Simulation summary

Q: What does r2SCAN+U give for cubic CuLaO3?
A: The conventional cell volume (5 atoms) is 56.85 Å³ and the volume per atom is 11.37 Å³.

Task: estimate the EAM (force field) result for intermetallic W3Ta [No. 166].
Answer: conventional cell volume (hexagonal axes) 195.3 Å³ and number of atoms in the cell 12

Task: estimate the r²SCAN result for vacancy-ordered double perovskite RuCs2Br6.
Answer: conventional cell volume 1243 Å³, number of formula units Z 4 and volume per atom 34.52 Å³

Task: estimate the r²SCAN result for K2CaHgF6 (potassium calcium mercury fluoride) [No. 14].
Answer: conventional cell volume 337.6 Å³, number of formula units Z 2 and volume per atom 16.88 Å³

Task: estimate the DFT-LDA result for Al3P2As [No. 119].
Answer: conventional cell volume (12 atoms) 249.9 Å³

Q: What does DFT-LDA give for GeSbTe3 [No. 160]?
A: The conventional cell volume (hexagonal axes, 15 atoms) is 433.0 Å³.

Task: estimate the r²SCAN result for Na2C3O7 [No. 11].
Answer: conventional cell volume (Z = 2) 329.3 Å³ and volume per atom 13.72 Å³

Task: estimate the vdW-DF-cx result for intermetallic V2Co [No. 140].
Answer: conventional cell volume (12 atoms) 148.0 Å³